According to r²SCAN, monoclinic Hf3O3N2 in Cm, no. 8 has an effective e_33 along the optimum direction of 0.31 C/m2, a maximum longitudinal piezoelectric strain coefficient of 1.7 pC/N, a maximum shear piezoelectric charge constant of 3.6 pC/N, an absolute value of the hydrostatic piezoelectric charge coefficient of 1.0 pC/N, a maximum g_33 over all directions of 13.0 mV m/N and a largest squared electromechanical coupling coefficient for thickness vibration of 0.2 %.
According to r2SCAN+rVV10 and r2SCAN, boehmite (aluminium oxide hydroxide) in Cmc21, no. 36 has an effective e_33 along the optimum direction of 1.23 C/m2, a maximum longitudinal piezoelectric strain coefficient of 5.8 pC/N, a maximum shear piezoelectric charge constant of 9.3 pC/N, an absolute value of the hydrostatic piezoelectric charge coefficient of 6.0 pC/N, a maximum g_33 over all directions of 82.1 mV m/N and a largest squared electromechanical coupling coefficient for thickness vibration of 9.5 %.
According to r²SCAN, rhombohedral ordered Mg0.5Cd0.5O in R3m, no. 160 has an effective e_33 along the optimum direction of 0.94 C/m2, a maximum longitudinal piezoelectric strain coefficient of 10.3 pC/N, a maximum shear piezoelectric charge constant of 18.9 pC/N, an absolute value of the hydrostatic piezoelectric charge coefficient of 1.6 pC/N, a maximum g_33 over all directions of 124 mV m/N and a largest squared electromechanical coupling coefficient for thickness vibration of 7.0 %.
At the r²SCAN level, orthorhombic Sr2Si5N8 in Pmn21, no. 31 shows an effective e_33 along the optimum direction of 0.13 C/m2, a maximum longitudinal piezoelectric strain coefficient of 0.6 pC/N, a maximum shear piezoelectric charge constant of 1.4 pC/N, an absolute value of the hydrostatic piezoelectric charge coefficient of 0.1 pC/N, a maximum g_33 over all directions of 4.9 mV m/N and a largest squared electromechanical coupling coefficient for thickness vibration of 0.0 %.
At the r2SCAN+U and HSE06 level, monoclinic Ca2AlVO5 in Cm, no. 8 shows an effective e_33 along the optimum direction of 0.47 C/m2, a maximum longitudinal piezoelectric strain coefficient of 2.9 pC/N, a maximum shear piezoelectric charge constant of 6.1 pC/N, an absolute value of the hydrostatic piezoelectric charge coefficient of 2.0 pC/N, a maximum g_33 over all directions of 27.7 mV m/N and a largest squared electromechanical coupling coefficient for thickness vibration of 1.0 %.
At the r2SCAN+rVV10 and r2SCAN level, AgInAl4Se8 in C2 shows an effective e_33 along the optimum direction of 0.22 C/m2, a maximum longitudinal piezoelectric strain coefficient of 4.0 pC/N, a maximum shear piezoelectric charge constant of 7.8 pC/N, an absolute value of the hydrostatic piezoelectric charge coefficient of 0.5 pC/N, a maximum g_33 over all directions of 50.0 mV m/N and a largest squared electromechanical coupling coefficient for thickness vibration of 0.7 %.
According to r2SCAN+rVV10 and r2SCAN, K3AsS3 in P213 has an effective e_33 along the optimum direction of 0.01 C/m2, a maximum longitudinal piezoelectric strain coefficient of 0.7 pC/N, a maximum shear piezoelectric charge constant of 1.3 pC/N, an absolute value of the hydrostatic piezoelectric charge coefficient of 0.0 pC/N, a maximum g_33 over all directions of 10.5 mV m/N and a largest squared electromechanical coupling coefficient for thickness vibration of 0.0 %.
According to r²SCAN, monoclinic LaScGe2O7 in C2, no. 5 has an effective e_33 along the optimum direction of 1.07 C/m2, a maximum longitudinal piezoelectric strain coefficient of 12.3 pC/N, a maximum shear piezoelectric charge constant of 27.1 pC/N, an absolute value of the hydrostatic piezoelectric charge coefficient of 4.4 pC/N, a maximum g_33 over all directions of 95.5 mV m/N and a largest squared electromechanical coupling coefficient for thickness vibration of 5.7 %.
According to r2SCAN+rVV10 and r2SCAN, MgAl2Te2Se2 in C2 has an effective e_33 along the optimum direction of 0.18 C/m2, a maximum longitudinal piezoelectric strain coefficient of 3.3 pC/N, a maximum shear piezoelectric charge constant of 7.5 pC/N, an absolute value of the hydrostatic piezoelectric charge coefficient of 0.2 pC/N, a maximum g_33 over all directions of 46.0 mV m/N and a largest squared electromechanical coupling coefficient for thickness vibration of 0.6 %.
At the r²SCAN level, orthorhombic Ag2BiAlS4 in Pmn21, no. 31 shows an effective e_33 along the optimum direction of 0.51 C/m2, a maximum longitudinal piezoelectric strain coefficient of 11.7 pC/N, a maximum shear piezoelectric charge constant of 26.7 pC/N, an absolute value of the hydrostatic piezoelectric charge coefficient of 2.8 pC/N, a maximum g_33 over all directions of 128 mV m/N and a largest squared electromechanical coupling coefficient for thickness vibration of 4.0 %.
At the r2SCAN and HSE06 level, orthorhombic Gd3GaO6 in Cmc21, no. 36 shows an effective e_33 along the optimum direction of 0.25 C/m2, a maximum longitudinal piezoelectric strain coefficient of 2.4 pC/N, a maximum shear piezoelectric charge constant of 6.0 pC/N, an absolute value of the hydrostatic piezoelectric charge coefficient of 0.5 pC/N, a maximum g_33 over all directions of 18.6 mV m/N and a largest squared electromechanical coupling coefficient for thickness vibration of 0.2 %.
At the r2SCAN and HSE06 level, BaNdCuO2(BO3) in P4bm shows an effective e_33 along the optimum direction of 1.41 C/m2, a maximum longitudinal piezoelectric strain coefficient of 9.8 pC/N, a maximum shear piezoelectric charge constant of 7.7 pC/N, an absolute value of the hydrostatic piezoelectric charge coefficient of 7.5 pC/N, a maximum g_33 over all directions of 58.6 mV m/N and a largest squared electromechanical coupling coefficient for thickness vibration of 7.6 %.
At the r2SCAN+rVV10 and r2SCAN level, monoclinic Bi(HSeO3)(SeO3) in Cc, no. 9 shows an effective e_33 along the optimum direction of 0.86 C/m2, a maximum longitudinal piezoelectric strain coefficient of 9.6 pC/N, a maximum shear piezoelectric charge constant of 11.5 pC/N, an absolute value of the hydrostatic piezoelectric charge coefficient of 8.4 pC/N, a maximum g_33 over all directions of 84.9 mV m/N and a largest squared electromechanical coupling coefficient for thickness vibration of 8.2 %.
According to r²SCAN, rhombohedral CaBiO3 in R3, no. 146 has an effective e_33 along the optimum direction of 1.26 C/m2, a maximum longitudinal piezoelectric strain coefficient of 10.5 pC/N, a maximum shear piezoelectric charge constant of 19.1 pC/N, an absolute value of the hydrostatic piezoelectric charge coefficient of 9.4 pC/N, a maximum g_33 over all directions of 60.5 mV m/N and a largest squared electromechanical coupling coefficient for thickness vibration of 5.6 %.